IrAl2 (I4/mmm) | MACE-MPA-0 (machine-learned potential) | unit-cell volume: 85.95 Å³ | number of atoms in the cell: 6
Cu2AgZn (P4mm) | AM05 | unit cell volume: 52.95 Å³ | number of formula units Z: 1
Ti2GaSi (#194) | r2SCAN | volume of the unit cell: 137.5 Å³ | number of atoms in the cell: 8
MnRhAuAl2 (#107) | r2SCAN | volume of the unit cell: 146.2 Å³ | number of formula units Z: 2
SrAuAs (#194) | LDA | cell volume V (Z = 2): 140.6 Å³
SnGe2 (#8) | PBEsol | unit-cell volume (24 atoms): 639.8 Å³
Zr3Pt2RuZn3 (#189) | r2SCAN+SOC | conventional cell volume: 153.6 Å³ | number of formula units Z: 1
CoCu2Al2 (#44) | PBEsol | unit-cell volume (10 atoms): 123.0 Å³
Pb2AsVO6 (#38) | SevenNet-0 (machine-learned potential) (remark: doubtful: it relaxed to a cell whose proportions differ from the given one's by over 8%) | unit cell volume: 363.7 Å³ | number of atoms in the cell: 20
D022 VPd3 | PBEsol | unit cell volume (8 atoms): 112.1 Å³
Rb2PtGe2 (#164) | AM05 | unit cell volume (5 atoms): 211.1 Å³ | volume per atom: 42.22 Å³
CdAl4P4S (#160) | PBEsol | volume of the conventional unit cell (hexagonal axes): 634.4 Å³ | number of formula units Z: 3